DFT results

| Crystal | Space group | measured | Functional | Result |
|---|---|---|---|---|
| SnFeF₈ | C2/m, no. 12 | - | r²SCAN+U | maximum local magnetic moment 3.20 μB; magnetisation μ0M 0.00 T; energy advantage of parallel spin alignment over the best alternative arrangement -14.3 meV per magnetic atom |
| V₂RaF₆ | P6₃/mmc, no. 194 | - | r²SCAN+U | maximum local magnetic moment 2.17 μB; magnetisation μ0M 0.00 T; energy advantage of parallel spin alignment over the best alternative arrangement -154 meV per magnetic atom |
| MnB2O4 | I-4 | - | hybrid DFT (HSE06) | maximum local magnetic moment 4.18 μB; magnetisation μ0M 0.00 T; energy advantage of parallel spin alignment over the best alternative arrangement -14 meV per magnetic atom |
| FeSi2 | Fm-3m | - | DFT (r2SCAN) | maximum local magnetic moment 0.93 μB; magnetisation μ0M 0.00 T; absolute value of the spin polarization at EF 0.0 %; energy advantage of parallel spin alignment over the best alternative arrangement -14 meV per magnetic atom |
| AgRa₂O₃ | P4₂/mmc, no. 131 | - | DFT (r2SCAN) | maximum local magnetic moment 0.12 μB; magnetisation μ0M 0.00 T; absolute value of the spin polarization at EF 0.0 %; energy advantage of parallel spin alignment over the best alternative arrangement -9 meV per magnetic atom |
| ZnAu₂Ce₂Ge | Pmc2₁, no. 26 | - | DFT (r2SCAN) | maximum local magnetic moment 1.01 μB; magnetisation μ0M 0.19 T; absolute value of the spin polarization at EF 20 %; energy advantage of parallel spin alignment over the best alternative arrangement 6 meV per magnetic atom |
| cubic spinel Fe₂CoO₄ | - | saturation magnetisation 0.5 T (spinel, 300 K) | DFT (PBE) | maximum local magnetic moment 3.27 μB; magnetisation μ0M 0.80 T; absolute value of the spin polarization at EF 4 %; energy advantage of parallel spin alignment over the best alternative arrangement -56 meV per magnetic atom |
| FeSc2S4 | Fd-3m | - | DFT (r2SCAN) | maximum local magnetic moment 3.34 μB; magnetisation μ0M 0.00 T |